Simulation summary

* orthorhombic Y₆Mg₅In intermetallic [Cmmm, #65]: DFT (r2SCAN) (remark: metallic, and in good metals electrons carry most of the heat) electronic contribution to the thermal conductivity at 300 K (Wiedemann–Franz law) 15 W/m·K, Pugh ratio (K/G) 1.60, longitudinal sound velocity vL 4.72 km/s, transverse speed of sound 2.75 km/s, Debye velocity 3.05 km/s, Debye temperature 302 K, lower limit of lattice thermal conductivity 0.63 W/m·K
* orthorhombic NdNiGe₃ (neodymium nickel germanide) [Cmmm, #65]: DFT (r2SCAN) (remark: metallic, and in good metals electrons carry most of the heat) electronic contribution to the thermal conductivity at 300 K (Wiedemann–Franz law) 24 W/m·K, Pugh ratio (K/G) 1.43, longitudinal sound velocity vL 5.15 km/s, transverse speed of sound 3.10 km/s, Debye velocity 3.43 km/s, Debye temperature 385 K, lower limit of lattice thermal conductivity 0.90 W/m·K